First-principles data

1. CuAgCdSnSe2Te2 (space group P1): PET-MAD-S 1.6 (machine-learned potential) unit cell volume 232.1 Å³, number of atoms in the cell 8, volume per atom 29.02 Å³
2. Pt3Ni3Pb2 (space group P-4m2): vdW-DF-C09 unit-cell volume (8 atoms) 123.6 Å³
3. Cs3Au2I (space group P4/mmm): GGA-PBEsol unit cell volume 237.5 Å³, number of formula units Z 1
4. monoclinic CuZnGe2O6 (space group C2/c): r²SCAN cell volume (40 atoms) 452.8 Å³
5. rock-salt SrO: HISS+SOC unit cell volume 135.5 Å³, number of formula units Z 4, volume per atom 16.93 Å³
6. 1T-LiTiS2: r²SCAN+rVV10 volume of the unit cell 62.68 Å³, number of formula units Z 1
7. monoclinic Sb2O5 (space group C2/c): MACE-MPA-0 (machine-learned potential) conventional cell volume (28 atoms) 335.1 Å³
8. LiBeN (space group P21/c): GGA-PBE cell volume V (Z = 4) 102.7 Å³, volume per atom 8.560 Å³
9. orthorhombic AlB7N8 (space group Imm2): r²SCAN+D3(BJ) volume of the conventional unit cell 308.8 Å³, number of atoms in the cell 32
10. monoclinic In2GaAlN4 (space group Pc): GFN1-xTB (tight binding) unit-cell volume (16 atoms) 234.4 Å³, volume per atom 14.65 Å³
11. Hf2Mn3Si (space group R-3m): r²SCAN volume of the conventional unit cell (hexagonal axes) 271.4 Å³, number of formula units Z 3, volume per atom 15.08 Å³
12. monoclinic MnBO3 (space group C2/c): HSE conventional cell volume 181.2 Å³, number of atoms in the cell 20, volume per atom 9.060 Å³